tetragonal LaAg₆Si₂ in P4/mmm, tetragonal by PET-OMAD-S (machine-learned potential) => unit cell volume 162.2 Å³, number of atoms in the cell 9